Simulation summary

Q: What does r²SCAN give for a randomly mixed alloy of Bi₀.₅Lu₀.₅VO₄ (I4₁/amd)?
A: The avg. NN spacing (Lu–O) is 2.35 Å and the avg. NN spacing (Bi–O) is 2.43 Å.

Task: estimate the r²SCAN+U result for a randomly mixed alloy of YCo₀.₇₅V₀.₂₅O₃ (Pnma).
Answer: avg. NN spacing (V–O) 1.95 Å and avg. NN spacing (Co–O) 1.98 Å

Q: What does r²SCAN give for a randomly mixed alloy of Nb₃Te₀.₇₅Bi₀.₂₅ (Pm-3n)?
A: The avg. NN spacing (Nb–Te) is 2.95 Å and the avg. NN spacing (Nb–Bi) is 2.98 Å.

Task: estimate the r²SCAN result for a random alloy of Ta0.25W0.75 (Im-3m).
Answer: average Ta–Ta nearest-neighbor distance 2.80 Å, avg. NN spacing (Ta–W) 2.78 Å and average W–W nearest-neighbor distance 2.76 Å